DFT results

| Formula | Symmetry | Functional | Result |
|---|---|---|---|
| AlN5Nb2Ti2 | I4/mmm | r²SCAN | volume of the unit cell (20 atoms) 197.2 Å³ |
| MoSe4W | P-6m2 | rev-vdW-DF2 | unit cell volume (6 atoms) 123.3 Å³; volume per atom 20.55 Å³ |